Computed values

## K2Zn6O7 [P42/mnm]
r²SCAN results
conduction-band effective mass: 0.29 m₀

## EuPd3 [Pm-3m]
r²SCAN results
DOS at the Fermi level: 1.51 per eV per atom

## antifluorite Mg2Si
PBEsol results
a: 6.324 Å
measured: a = 6.338 Å (300 K)

## LaMn2Al10 [Cmcm]
r²SCAN results
elastic modulus c11: 190 GPa
elastic modulus c12: 32.4 GPa
elastic modulus c13: 40.4 GPa
elastic modulus c22: 196 GPa
elastic modulus c23: 35.7 GPa
elastic modulus c33: 169 GPa

## apatite-type Ba5V3O12F, point defect Mo_V
r²SCAN with HSE06 band edges results
transition level ε(+/0) measured from the VBM: 4.32 eV
donor ionization energy (+/0): 1.37 eV
acceptor ionization energy (0/−): 5.33 eV

## ZnGa6Al [P4/mmm], at a pressure of 10 GPa
r²SCAN results
remark: doubtful: the k-mesh, or the interpolation on it, may be too coarse
a: 3.920 Å
unit-cell parameter c: 7.869 Å

## InGaAlVAs4 [Pm], +1.6% uniaxial strain along [100]
LDA results
calculated electronic band gap: 0.00 eV

## Au2Sb3Xe2F19 [P-1], (01-1) surface, ending in half a plane of F over F, half a plane of F and Sb, from the bulk band edges
HSE06 results
surface ionization potential (IP): 9.08 eV

## Pd2GaAl4 [R-3m]
r²SCAN results
formation energy from the elements: -0.47 eV per atom

## La2PtSn3 [Pmm2]
r²SCAN results
real part of the dielectric function at 633 nm: 1.2
imaginary permittivity ε″ at 633 nm: 20

## CdNbO3F [P21/m]
r²SCAN results
r2SCAN-calculated gap in the absence of spin-orbit effects: 4.21 eV

## Cs2MnNp2Se6 [C2/m], 237Np nuclear gamma resonance (NGR) spectrum
r²SCAN+rVV10 results
Np isomer shift δ (vs. NpAl2): 1 mm/s